Calculated properties

DFT-r2SCAN gives CuZr4S8 (copper zirconium sulfide) in No. 156 a conventional cell volume (13 atoms) of 281.7 Å³ and a volume per atom of 21.67 Å³.
DFT-PBEsol predicts that BaSrBiF (barium strontium bismuth fluoride) in No. 129 has a conventional cell volume of 253.5 Å³ and a number of formula units Z of 2.